Calculated properties

Within r2SCAN meta-GGA, InOY3 (space group C2/c) is found to have an Y–O nearest-neighbor distance of 2.23 angstrom and an Y–In nearest-neighbor distance of 3.21 angstrom.

Within r2SCAN+U, Co3MnNa3O8 (space group R-3m) is found to have a Mn–O nearest-neighbor distance of 1.91 angstrom, a Co–O nearest-neighbor distance of 1.93 angstrom and a Na–O nearest-neighbor distance of 2.34 angstrom.

Al5Ni2Sc (space group Immm) was studied in r2SCAN meta-GGA, where its Ni–Al nearest-neighbor distance equals 2.31 angstrom and its Sc–Ni nearest-neighbor distance equals 2.96 angstrom.

AlCuPdPt (space group F-43m) was studied in r2SCAN meta-GGA, where its Pd–Al nearest-neighbor distance equals 2.61 angstrom, its Pd–Cu nearest-neighbor distance equals 2.61 angstrom and its Pt–Cu nearest-neighbor distance equals 2.61 angstrom.

ClFeO3Sr2 (space group P4/nmm) was studied in r2SCAN+U, where its Fe–O nearest-neighbor distance equals 1.90 angstrom, its Sr–O nearest-neighbor distance equals 2.45 angstrom and its Sr–Cl nearest-neighbor distance equals 3.01 angstrom.

Al3Zr5 (space group P6_3/mcm) was studied in r2SCAN meta-GGA, where its shortest Zr–Zr distance equals 2.78 angstrom and its Zr–Al nearest-neighbor distance equals 2.85 angstrom.

Ir2Sc3Sn3 (space group P-62m) was studied in r2SCAN meta-GGA, where its Sc–Ir nearest-neighbor distance equals 2.80 angstrom and its Ir–Sn nearest-neighbor distance equals 2.86 angstrom.

Within r2SCAN meta-GGA, Na3SiO3(OH)·H2O (space group P2_1/c) is found to have a H–O nearest-neighbor distance of 0.99 angstrom, a Si–O nearest-neighbor distance of 1.61 angstrom and a Na–O nearest-neighbor distance of 2.29 angstrom.